Simulation summary

HSE06 hybrid DFT predicts that LiInSe2 (space group Pna21) has a unit cell volume of 424.2 Å³, a number of formula units Z of 4 and a volume per atom of 26.51 Å³.
r2SCAN+rVV10 gives La2SnBi6 (space group C2/m) a conventional cell volume (Z = 2) of 574.6 Å³ and a volume per atom of 31.92 Å³.
BEEF-vdW predicts that AuInSTe (space group Cc) has a unit cell volume of 505.2 Å³ and a number of atoms in the cell of 16.
MACE-MPA-0 (machine-learned potential) predicts that KH2OBr2Cl (space group Pc) has a unit cell volume of 374.7 Å³ and a number of formula units Z of 2.
r2SCAN+U gives Co2MnSiO6 (space group P2/c) a volume of the unit cell (40 atoms) of 427.6 Å³.
r2SCAN meta-GGA predicts that Ta5Ga3 (space group I4/mcm) has a unit cell volume (32 atoms) of 530.9 Å³.
MACE-MPA-0 (machine-learned potential) predicts that SrCaPtAl (space group R3m) has a unit cell volume (hexagonal axes, 12 atoms) of 376.5 Å³ and a volume per atom of 31.38 Å³.
PET-OMAD-S (machine-learned potential) predicts that BaAlGa (space group P-6m2) has a unit cell volume (Z = 1) of 86.60 Å³ and a volume per atom of 28.87 Å³.
HSE06 hybrid DFT gives InSbTe2 (space group C2/m) a conventional cell volume (16 atoms) of 600.6 Å³.
HSEsol gives wurtzite magnesium sulfide a unit-cell volume (Z = 2) of 89.28 Å³.
r2SCAN meta-GGA predicts that ZrW4Mo5 (space group P4/mmm) has a conventional cell volume (Z = 1) of 162.8 Å³.
HSE06 hybrid DFT predicts that RbYIn2Br6 (space group R3) has a volume of the conventional unit cell (hexagonal axes) of 1229 Å³ and a number of formula units Z of 3.
r2SCAN meta-GGA predicts that Ta2CN (space group P4/mmm) has a volume of the unit cell of 43.40 Å³ and a number of formula units Z of 1.
r2SCAN meta-GGA gives Al2VO4(PO4) (space group C2) a conventional cell volume (24 atoms) of 388.3 Å³.
r2SCAN+rVV10 gives YZrBi (space group I4/mmm) a unit-cell volume (Z = 4) of 315.2 Å³.
r2SCAN meta-GGA predicts that Sc5Pt4Sn (space group P4/mmm) has a cell volume (Z = 1) of 188.7 Å³.